DFT results

[DFT (PBEsol)] cubic antiperovskite Rb₃AuO: conventional cell volume (Z = 1) = 164.2 Å³
[vdW-DF] SiGe2C in P3m1 (remark: doubtful: it relaxed to a cell whose proportions differ from the given one's by over 8%): conventional cell volume = 79.55 Å³, number of formula units Z = 1